DFT results

- thortveitite-type Mg2As2O7 (C2/m): r2SCANh cell volume V (22 atoms) 257.8 Å³
- β-zirconium nitride bromide: r2SCAN+rVV10 volume of the conventional unit cell (hexagonal axes) 337.3 Å³, number of formula units Z 6, volume per atom 18.74 Å³
- orthorhombic Np2OCl8 (Immm): r2SCAN+rVV10 unit cell volume (Z = 2) 694.8 Å³
- triclinic CuGa14AlO24 (P1): r²SCAN cell volume 416.0 Å³, number of formula units Z 1
- tetragonal Sr2CrF6 (P42/mnm): r2SCAN+U unit-cell volume (Z = 2) 303.5 Å³
- trigonal MgZn2O3 (P3m1): r2SCAN+D3(BJ)-ATM unit cell volume (Z = 1) 70.31 Å³
- trigonal CaMn2Co5 (P-3m1): r²SCAN unit cell volume 879.2 Å³, number of atoms in the cell 56
- kieserite-type ZnSeO4·H2O: r2SCAN+rVV10 conventional cell volume (36 atoms) 376.6 Å³